First-principles data

formula & space group & method & result \\
\hline
HfTiCu & P4/nmm & r²SCAN & unit cell volume (6 atoms) 101.0 Å³ \\
In2Sc3N5 & R-3m & GGA-PBE & unit cell volume (hexagonal axes) 362.8 Å³; number of formula units Z 3 \\
ReWS2Te2 & Pmn21 & r²SCAN+D3(BJ) & unit cell volume 259.3 Å³; number of formula units Z 2 \\
Cr5Mo11 & Pm & r²SCAN & unit cell volume (Z = 1) 236.6 Å³; volume per atom 14.79 Å³ \\
Sn4Ge6S2Te7Se & Pm & optB86b-vdW & unit cell volume 548.6 Å³; number of formula units Z 1; volume per atom 27.43 Å³ \\
Li2SO4·H2O & P21 & r²SCAN+rVV10 & unit cell volume (Z = 2) 198.0 Å³; volume per atom 9.900 Å³ \\
GaMn4CrV2 & I4/mmm & r²SCAN & unit cell volume (Z = 2) 221.3 Å³ \\
SiSn & P63/mmc & GGA-PBEsol & unit cell volume 87.50 Å³; number of formula units Z 2 \\
Al3Cu2SbTe4 & I-4m2 & r²SCAN & unit cell volume (20 atoms) 556.0 Å³ \\
Sc3CeS6 & P21/m & r²SCAN & unit cell volume 419.2 Å³; number of formula units Z 2 \\
Al7Ge8SbO28 & P1 & HSE & unit cell volume 514.4 Å³; number of formula units Z 1 \\
Nd3Cu2GeTaTe4S3O28 & P1 & r²SCAN+U & unit cell volume (Z = 1) 575.8 Å³; volume per atom 13.71 Å³ \\
GaMg2LaO5 & P-1 & r²SCAN & unit cell volume 433.8 Å³; number of formula units Z 4 \\
Sc2PdAg & P4/mmm & HSE & unit cell volume 76.44 Å³; number of atoms in the cell 4 \\
Co3Ir & Cmmm & GGA-PBE & unit cell volume (Z = 2) 95.96 Å³ \\
magnesia & I4/m & MS1 & unit cell volume 226.2 Å³; number of atoms in the cell 16 \\
Mg3CdSeTe3 & Amm2 & mBEEF & unit cell volume 517.6 Å³; number of formula units Z 2 \\
β-caesium sulfate & - & rev-vdW-DF2 & unit cell volume (28 atoms) 559.7 Å³ \\
hafnium mononitride & P63/mmc & PET-OMAD-S (machine-learned potential) & unit cell volume 45.37 Å³; number of formula units Z 2; volume per atom 11.34 Å³ \\
Hf5Sc & P-62m & r²SCAN & unit cell volume 134.7 Å³; number of formula units Z 1; volume per atom 22.46 Å³ \\
indium monotelluride & I4/mcm & LDA & unit cell volume 482.8 Å³; number of atoms in the cell 16 \\
CoPt4Zn & P4/mmm & GGA-PBEsol & unit cell volume 83.82 Å³; number of formula units Z 1 \\
BiTeF & P3m1 & r²SCAN+D3(BJ) & unit cell volume 74.55 Å³; number of formula units Z 1 \\
Sr4As & Pm-3m & GGA-PBEsol & unit cell volume (5 atoms) 227.1 Å³ \\